Calculated properties

| Crystal | Symmetry | System | Method | Remark | Result |
|---|---|---|---|---|---|
| Ga2Al3As5 | Imm2 | - | r2SCAN meta-GGA | - | shear modulus (Hill average) 46.09 GPa; Young's modulus (Hill average) 114.8 GPa; Poisson's ratio (Hill average) 0.245; Vickers hardness (empirical estimate) 6.960 GPa; longitudinal speed of sound in a polycrystal 5.618 km/s |
| MnSc₃C₄ | Immm | - | r2SCAN meta-GGA | - | largest atomic moment 2.56 μB; magnetisation 0.00 T; size of the spin polarisation at Fermi level 0.00 %; lead of parallel spins over the best other order -43 meV per magnetic atom |
| C15H14BrNO3 | P-1 | - | r2SCAN+rVV10 | - | field gradient Vzz (N) -8.23 ×10²¹ V/m²; field gradient's asymmetry (N) 0.06; quadrupole coupling size (N) 4.07 MHz; highest NQR line (N) 3.12 MHz; field gradient Vzz (Br) 75.0 ×10²¹ V/m²; field gradient's asymmetry (Br) 0.10 |
| alpha-trigermanium tetranitride | - | Rh-on-Ge substitution (site 2 of 2), 1 out of 12 | DFT-LDA | doubtful | theoretical widest gap near the Fermi level 0.268 eV |
| AlCuGeS₄ | I4̄ | Cr-on-Cu substitution | HSE06 hybrid DFT | further charges may be stable | transition level above valence band (+1/0) 1.46 eV; transition level below conduction band (+1/0) 1.51 eV; transition level above valence band (0/-1) 2.93 eV; transition level below conduction band (0/-1) 0.05 eV |
| tristrontium tungstate | R3̄ | F-on-O substitution, 18f site at (0.03, 0.18, 0.41), most favorable growth conditions for the defect | r2SCAN with HSE06 band edges | further charges may be stable | formation energy with Fermi level at valence band top (charge +1) -2.88 eV; formation energy with Fermi level at valence band top (charge 0) 0.71 eV |
| Rh₅LaSrAs₂ | P4/mmm | - | r2SCAN meta-GGA | - | plasma frequency 3.78 eV; rms Fermi velocity 4.63 ×10⁵ m/s; resistivity times mean free path 18.6 ×10⁻¹⁶ Ω m²; lowest plasma frequency 3.28 eV; highest plasma frequency 4.01 eV; resistivity times mean free path along best axis 16.3 ×10⁻¹⁶ Ω m² |
| Pbca ZnSb(100) on P-43m Cu3NbS4(100) | - | - | r2SCAN+rVV10 with HSE06 band edges | - | valence offset (film less substrate) 0.944 eV |
| Ir2TaAl | P4/mmm | - | r2SCAN meta-GGA | - | nearest neighbours (Ir–Al) 2.59 Å; nearest neighbours (Ir–Ta) 2.80 Å |
| RhCaSi₂ | Pnma | - | r2SCAN meta-GGA | - | states at the Fermi level 0.45 per eV per atom |
| CuLaSrSe₃ | Pnma | - | HSE06 hybrid DFT | - | theoretical least direct gap 1.14 eV; theoretical band gap with spin-orbit coupling 1.03 eV |
| Al₂Zn₃Ti₄ | C2/m | - | r2SCAN meta-GGA | - | mean Bader charge (Ti) 0.86 e; mean Bader charge (Zn) -0.94 e; mean Bader charge (Al) -0.31 e |
| CdCu₂GeTe₃Se | Cm | - | HSE06 + SOC | - | undoped Seebeck coefficient (best conducting, 300 K) -56 μV/K; undoped Seebeck coefficient (best conducting, 600 K) -133 μV/K; undoped Seebeck coefficient (best conducting, 900 K) -119 μV/K; undoped Seebeck coefficient (second, 300 K) -393 μV/K; undoped Seebeck coefficient (second, 600 K) -166 μV/K; undoped Seebeck coefficient (second, 900 K) -93 μV/K |
| α-krypton(II) fluoride | I4/mmm | external pressure of 1 GPa | rVV10 | - | volume 17.3 Å³ per atom |
| WNa₂S₄(100) slab | Fd3̄m | alternate slab termination | r2SCAN meta-GGA | may be polar | surface energy 0.46 J/m² |
| AlCd₂AgO₄ | I4̄2m | Li-on-Cd substitution | r2SCAN with HSE06 band edges | further charges may be stable | transition level above valence band (0/-1) 0.86 eV; transition level below conduction band (0/-1) 0.50 eV |
| NiAg₂Rb₃Cl₉ | P3̄m1 | - | r2SCAN+U+rVV10 | - | electrons per atom (filled shells, Cl 3p) 5.6; band centre from the Fermi level (filled shells, Cl 3p) -2.34 eV |
| PtIrCo₄ | P4/mmm | - | r2SCAN meta-GGA | - | energy of formation 0.00 eV per atom |
| Ni₂Cr | I4/mmm | - | r2SCAN + SOC | - | spin magnetisation 0.19 T |
| delta-Sb₂Te | - | - | r2SCAN+D4 | only rough, in a semimetal | ratio of the second-greatest to the greatest of the three principal plasma energies 1 |
| GeHgSe₂ | R3m | lattice fixed to that of SnHgSe₂ | HSE06 hybrid DFT | - | theoretical smallest direct gap 0.878 eV |
| Cr2Pt6B | Fm-3m | - | r2SCAN meta-GGA | - | sizes of spin moments (with spin-orbit coupling, Cr) 3.53 μB; net spin moment (with spin-orbit coupling) 7.62 μB per formula unit |
| Ga₆CuSb₇Te₈Cl₂₄ | P1̄ | - | r2SCAN+rVV10 | - | band centre from the valence band top (filled shells, Sb 5s) -8.59 eV; electrons per atom (filled shells, Sb 5p) 2.6; electrons per atom (filled shells, Te 5s) 1.9; band centre from the valence band top (filled shells, Te 5s) -10.86 eV; electrons per atom (filled shells, Te 5p) 4.0; band centre from the valence band top (filled shells, Te 5p) -2.42 eV |
| Ti₅Te₄ | I4/m | spin-unpolarized | r2SCAN+rVV10 | - | bulk modulus 75 GPa |
| AuBiSeS | R3m | - | r2SCAN + SOC | The undoped crystal's own electrons and holes change the coefficient by 10 μV/K or more up to 10¹⁹ per cm³ at 600 K and up to 10²⁰ at 900 K, and the second set's often at heavier doping and lower temperature too. Those values, of which some even have their sign reversed, hang on the gap, and on giving electrons and holes the same relaxation time. r2SCAN usually makes a gap too narrow. HSE06 gives these bands a gap of 0.71 eV | undoped Seebeck coefficient (a, 300 K) -462 μV/K; undoped Seebeck coefficient (a, 600 K) -243 μV/K; undoped Seebeck coefficient (a, 900 K) -174 μV/K; undoped Seebeck coefficient (c, 300 K) 521 μV/K; undoped Seebeck coefficient (c, 600 K) 429 μV/K; undoped Seebeck coefficient (c, 900 K) 400 μV/K |
| calcite-type ScBO3 | R-3c | - | r2SCAN meta-GGA | - | rms displacement at 298 K (Sc, c) 0.066 Å; rms displacement at 298 K (Sc, perpendicular to c) 0.066 Å; rms displacement at 298 K (B, c) 0.075 Å; rms displacement at 298 K (B, perpendicular to c) 0.064 Å; rms displacement at 298 K (O, c) 0.086 Å; rms displacement at 298 K (O, perpendicular to c) 0.070 Å |
| W₂ZnMgN₄ | P3̄m1 | - | r2SCAN meta-GGA | - | bulk modulus 284 GPa |
| two-layer pseudowollastonite (monocalcium silicate) | C2/c | O vacancy, crystallographic site 8f, atomic coordinates (0.23, 0.4, 0.39) | r2SCAN with HSE06 band edges | further charges may be stable | zero phonon line (electron capture at charge +1) 3.49 eV; relaxation energy (electron capture at charge +1) 1.60 eV; mean phonon energy (electron capture at charge +1) 71 meV; lower bound on the Huang Rhys factor (electron capture at charge +1) 22.5; classical barrier to nonradiative capture (electron capture at charge +1) 0.56 eV; emission peak if radiative (electron capture at charge +1) 1.89 eV |
| K5U2O4F9 | C2/c | - | r2SCAN shifted to the HSE06 gap + SOC | - | onset of direct absorption at 1 per μm 5.45 eV; theoretical onset above band gap 0.68 eV; onset of direct absorption at 10 per μm 5.98 eV; direct absorption at 589 nm 0.00 per μm; efficiency of an ideal solar cell 0.5 μm thick by direct absorption 0.0 % |
| SnHgCu₂S₄ | I4̄2m | - | HSE06 hybrid DFT | - | energy of formation -0.39 eV per atom |
| Ca₃Te₂S | P3̄m1 | free carriers (electrons) | HSE06 + SOC | - | Seebeck coefficient at 900 K (doping 1e+18 per cm³) -629 μV/K; Seebeck coefficient at 900 K (doping 1e+19 per cm³) -432 μV/K; Seebeck coefficient at 900 K (doping 1e+20 per cm³) -239 μV/K; Seebeck coefficient at 900 K (doping 1e+21 per cm³) -82 μV/K |
| NpS2 | Fm-3m | - | r2SCAN meta-GGA | - | energy of formation -1.87 eV per atom |